Simulation summary

formula; space group; case; functional; E_g (HSE06 starting point for G₀W₀) [eV]
MgCrVO₄; Imma; -; DFT (HSE06); 2.66
LiFeCr4S8; P-1; start: HSE06; DFT (HSE06); 0.73